DFT results

Crystal; Space group; Method; avg. NN distance at the La site (8 neighbors) [angstrom]
LaSrF5; #15; r2SCAN meta-GGA; 2.406